Simulation summary

Formula & Symmetry & Case & Functional & Remark & Result \\
\hline
Y$_2$Rh$_3$Ge$_5$ & No. 72 & - & r2SCAN & - & DOS(E$_F$) 0.46 per eV per atom \\
K$_2$MnBr$_4$Cl$_2$ & No. 139 & - & HSE06 & - & maximum absolute site-projected moment within Mn spheres 3.35 Bohr magnetons \\
Al$_2$Si$_2$O$_7$ & No. 12 & Al-on-Si antisite defect & DD-RSH-CAM & The perfect crystal gains by a distortion that a defect or a carrier set off in another calculation, so it is probably unstable at 0 K, and these numbers are for the undistorted form & (0/-) defect level above the top of the valence band 3.18 eV; (0/-) defect level below the bottom of the conduction band 6.34 eV \\
Na$_2$HfSe$_3$ & No. 12 & - & r2SCAN & - & electron band mass 0.77 m_0 \\
Y9Al3O2 & P-3m1 & - & r2SCAN & - & electron population outside the atomic regions per formula unit 0.56 \\
RuZnGaAl & No. 216 & - & HSE06 & doubtful: the cell is unstable against strain in DFT & elastic stiffness constant C$_{11}$ 115.1 GPa; elastic stiffness constant C$_{12}$ 177.0 GPa; elastic stiffness constant C$_{44}$ 79.34 GPa \\
Ag2 Ce1 Cl8 Hg1 & P2/m & - & r²SCAN+rVV10 & - & avg. Bader vol. (Ag) 19.1 Å³; avg. Bader vol. (Ce) 17.8 Å³; avg. Bader vol. (Hg) 21.3 Å³; avg. Bader vol. (Cl) 29.2 Å³ \\
NbSeS & No. 160 & - & r²SCAN+rVV10 & - & modulus of rigidity 30.4 GPa; Young's modulus E 75.5 GPa; Poisson ratio 0.24; density 5.38 g/cm³; B 37.3 GPa; universal elastic anisotropy (A$_U$) 4.2 \\
Sc$_3$Ir$_2$Zn & No. 123 & - & PBEsol & - & ΔH$_f$ -0.82 eV/atom \\
ordered Mg$_{0.2}$Cd$_{0.8}$Te & No. 119 & - & r2SCAN & - & n$_o$ 2.622; refractive index for polarisation parallel to the c-axis 2.602 \\
HfNbCuSi2 & C2/m & - & r2SCAN & - & modulus of rigidity 110 GPa; Young's modulus E 274 GPa; Poisson ratio 0.25; density 8.61 g/cm³; B 180 GPa; universal elastic anisotropy (A$_U$) 0.14 \\
C26H32N2O2 & P1 & - & r²SCAN+rVV10 & - & avg. Bader vol. (C) 9.4 Å³; avg. Bader vol. (H) 6.8 Å³; avg. Bader vol. (O) 13.3 Å³; avg. Bader vol. (N) 17.1 Å³ \\
C$_{15}$H$_{13}$BrO$_4$ & No. 2 & - & r²SCAN+rVV10 & - & NN C–H separation 1.08 Å; NN C–O separation 1.20 Å; closest C–C contact distance 1.33 Å; NN C–Br separation 1.91 Å \\
Zr$_2$NiIr & No. 11 & - & r2SCAN & - & avg. Bader vol. (Zr) 13.8 Å³; avg. Bader vol. (Ni) 17.3 Å³; avg. Bader vol. (Ir) 25.1 Å³ \\
junction between BaTiO$_3$ and Ba$_{0.5}$Sr$_{0.5}$HfO$_3$ on Ba$_{0.5}$Ca$_{0.5}$HfO$_3$(001) & - & - & a dielectric-dependent hybrid + spin-orbit coupling & - & VBO (first layer − the second layer) 0.833 eV; calculated band gap E$_g$ of the first layer 3.048 eV; calculated band gap E$_g$ of the second layer 6.009 eV \\
C$_{16}$H$_{12}$K$_2$O$_6$ & No. 14 & Cl on the O site, site multiplicity 4, Wyckoff letter e, coordinates 0.08 0.66 0.32 & DD-RSH-CAM & - & (+/0) defect level above the top of the valence band 3.81 eV; (+/0) defect level below the bottom of the conduction band 2.79 eV; (0/-) defect level above the top of the valence band 6.47 eV; (0/-) defect level below the bottom of the conduction band 0.13 eV \\
Li$_2$AgPtF$_8$ & No. 65 & - & r2SCAN & - & Ag-projected spin moment magnitude from a calculation with spin-orbit coupling 0.51 Bohr magnetons \\
Mn$_3$P$_2$ & No. 12 & - & HSE06 & - & calculated band gap 0.00 eV \\
calcite LuBO$_3$ & - & - & r²SCAN, of the electrons alone, at long wavelengths & - & n$_{max}$ − n$_{min}$ 0.079; optical index n 1.806 \\
Fe$_2$As$_2$O$_7$ & No. 12 & - & PBEsol & - & density 4.726 g/cm³; cell parameter a 6.272 Å; c-axis length 5.034 Å; lattice parameter β (conventional cell) 100.5 degrees; ⟨d$_{NN}$⟩ (Fe site, 6-fold coordination) 2.084 Å \\
Na$_2$Li$_2$SnO$_4$ & No. 12 & - & r2SCAN & - & lowest q = 0 optical phonon frequency ν$_{opt}$ (minus sign if imaginary) 156.9 cm-1; ε$_∞$ (isotropic average) 2.953; directionally averaged long-wavelength refractive index 1.718 \\
wurtzite BeO & No. 186 & complex of F on the O site and Li on the Be site & HSE06 & shallow levels aren't counted & maximum stable charge 1 e; lower limit of the stable charge-state range -2 e \\
cubic ZrMo$_2$ (111) on trigonal Nd$_2$O$_2$S (0001) & - & - & r²SCAN+rVV10 & - & shortest distance across the interface 2.03 Å; interface dipole (ID) 2.15 eV \\
Tl8HgO4 & C2/m & - & r²SCAN+rVV10 & - & volume per atom 26.3 Å³ per atom \\
MgGeN2 & R3m & +1% uniaxial strain along [0001] & r²SCAN50 & - & volume per atom 11.5 Å³ per atom \\
BeAs$_2$ & No. 14 & electrons as charge carriers & HSE06 + spin-orbit coupling & - & Seebeck coefficient at 900 K and a carrier concentration of 1e+18 cm⁻³ -670 μV/K; Seebeck coefficient at 900 K and a carrier concentration of 1e+19 cm⁻³ -473 μV/K; Seebeck coefficient at 900 K and a carrier concentration of 1e+20 cm⁻³ -276 μV/K; Seebeck coefficient at 900 K and a carrier concentration of 1e+21 cm⁻³ -90 μV/K \\
La$_5$V$_2$O$_{12}$ & No. 5 & evaluated at temperature T = 300 K & r²SCAN+U & - & median free path of the heat carriers 18 nm; median speed of heat-carrying phonons 2.8 km/s; τ$_{median}$ of heat-conducting phonons 6.2 ps \\
TmNi4P2 & P42/mnm & - & r2SCAN & - & resistivity ρ$_a$ at T = 300 K 56 μΩ·cm; electrical resistivity along the c axis at 300 K 36 μΩ·cm \\
Ca$_4$RhAu & No. 123 & - & r2SCAN & - & avg. Bader vol. (Ca) 17.2 Å³; avg. Bader vol. (Rh) 51.3 Å³; avg. Bader vol. (Au) 52.5 Å³ \\
Li$_2$TlSbCl$_6$ & No. 148 & - & r²SCAN+rVV10 & - & volume per atom 27.7 Å³ per atom \\
BaMg$_2$Ga$_6$ & No. 71 & - & r2SCAN & - & reflectivity (450 nm) 62 %; reflectivity (550 nm) 64 %; reflectivity (633 nm) 61 %; reflectivity (650 nm) 61 % \\
MgSe$_2$O$_5$ & No. 60 & Li on the Mg site, in the growth regime where the defect forms most readily & r²SCAN with HSE06 band edges & further charges may be stable & defect formation energy ΔH$_D$,q (q = -1, E$_F$ = E$_V$) 2.05 eV \\